Calculated properties

r2SCAN+rVV10 gives a-HfScSiAlOxNy (Hf:Sc:Si:Al = 58:23:14:5, O:N = 50:50) (remark: a learned potential made the glass) a specific heat capacity in the harmonic approximation at 500 K of 0.382 J/(g K) and a specific heat capacity in the harmonic approximation at 600 K of 0.398 J/(g K).
r2SCAN predicts that LaNiO2 (space group P4/mmm) has a bulk modulus B_0 of 160 GPa.
r2SCAN gives Ru3Al2Sn (space group P4/mmm) a formation enthalpy of -0.49 eV atom⁻¹.
r2SCAN predicts that ZnGa3Al4 (space group Pmna) has a CIELAB lightness L* of 97, an a* of 0.00, a b* value of 0.00 and a C* value in CIELAB color space of 0.00.
SevenNet-l3i5 (machine-learned potential) predicts that Ba3Zn2Sn4 (space group C2/m) has an arithmetic mean of the Voigt and Reuss shear moduli of 13.14 GPa, a Hill-averaged Young's modulus of 33.90 GPa, an isotropic Poisson ratio (VRH) of 0.290, a longitudinal sound speed in the polycrystalline material of 2.819 km/s, a transverse sound velocity v_t of the polycrystalline aggregate of 1.533 km/s and a Debye characteristic temperature from elastic data of 157.8 K.
r2SCAN predicts that ZnS (space group P3m1) (for T = 600 K) has a cutoff frequency for 50% of the phonon heat transport in 100 nm grains of 68 cm-1 and a cutoff frequency for 90% of the phonon heat transport in 100 nm grains of 138 cm-1.
r2SCAN with HSE06 band edges gives Cl on O's site in UO2Cl2 (space group Pnma) (site 4c at 0.3 0.25 0.94) a (+/0) donor level above the valence band of 1.44 eV, a (+/0) donor level below the conduction band of 1.99 eV, a (0/−) acceptor level above the valence band of 3.25 eV and a (0/−) acceptor level below the conduction band of 0.18 eV.
HSE06 gives Sr2SeO5 (space group I4mm) a theoretical band gap of 3.82 eV.